First-principles data

Ti4CoC4 (space group P4/nmm); DFT-PBEsol (remark: the magnetic order is undecided); magnetic moment 1.46 μB per formula unit